GAM run on ω-Mo finished: lowest optical phonon at the zone centre (negative if imaginary) = -241.4 cm⁻¹
HSE06 run on In3B3PSb5 (space group Pmm2) finished: calculated band gap = 0.0 eV
PBE0 run on AlN, Zn–C complex (Zn_Al–C_N) finished: transition level above valence band (0/-1) = 1.83 eV, transition level above valence band (-1/-2) = 3.32 eV
r²SCAN run on B1 InN finished: energy of formation = 0.1 eV per atom [expt.: InN (wurtzite, P63mc): formation enthalpy = -17.6 kJ/mol (298 K)]
PET-MAD-S 1.6 (machine-learned potential) run on NaSnAs (space group P63mc) (remark: without LO-TO splitting) finished: top optical phonon = 227 cm⁻¹
r²SCAN run on K2Hg3Ge2Se8 (space group Aea2) finished: electronic permittivity by r2SCAN = 6.15
HSE06 + SOC run on chalcopyrite-type LiPN2, electrons finished: Seebeck coefficient at 300 K (doping 1e+18 per cm³) = -387 μV/K, Seebeck coefficient at 300 K (doping 1e+19 per cm³) = -197 μV/K, Seebeck coefficient at 300 K (doping 1e+20 per cm³) = -60 μV/K
r²SCAN run on LiIBr2 (space group P63/mmc) (remark: doubtful) finished: mean electronic relative permittivity = 4.439, long-wavelength refractive index (mean over directions) = 2.107
r²SCAN run on ZrNi2P2 (space group I4/mmm) finished: states at the Fermi level per eV per atom of its element (Zr 4d) = 0.55, states at the Fermi level per eV per atom of its element (Ni 3d) = 0.24, states at the Fermi level per eV per atom of its element (P 3p) = 0.13
HSEsol run on Ti2NbMoN2 (space group P4mm) finished: calculated band gap = 0.0 eV
r²SCAN run on LaZr2Ga2 (space group I4/mmm) finished: wavelength (dip in reflectance) = 660 nm, reflectance (dip in reflectance) = 42 %
DD-RSH-CAM run on BiRuSe (space group P21/c), I incorporated on the Se sublattice (I_Se) (remark: further charges may be stable) finished: transition level above valence band (+1/0) = 0.83 eV, transition level below conduction band (+1/0) = 0.00 eV
r²SCAN run on Hf3NbC2N2 (space group R-3m), (0001) surface, ending in Hf over C finished: work function = 4.6 eV
r²SCAN + SOC run on BaAgSeF (space group P4/nmm) finished: undoped carriers of each sign (900 K) = 2e+15 per cm³
r²SCAN run on delta-Ni2Si finished: mean phonon frequency (Ni) = 201 cm-1, mean phonon frequency (Si) = 319 cm-1
r²SCAN run on Al2Ti5N8H2 (space group P-3m1) finished: energy of formation = -1.5 eV per atom